tetragonal AgGaS2, gallium self-interstitial, growth conditions giving the lowest defect formation energy | r²SCAN with HSE06 band edges (remark: further charges may be stable) | defect formation energy ΔHD,q (q = +2, EF = EV): 0.63 eV | defect formation energy ΔHD,q (q = +1, EF = EV): 1.17 eV | defect formation energy ΔHD,q (q = 0, EF = EV): 3.39 eV
TlAlGeS3 (P2_1/m), manganese-on-germanium substitution, growth conditions giving the lowest defect formation energy | r²SCAN with HSE06 band edges (remark: further charges may be stable) | defect formation energy ΔHD,q (q = -2, EF = EV): 1.99 eV | defect formation energy ΔHD,q (q = -3, EF = EV): 3.21 eV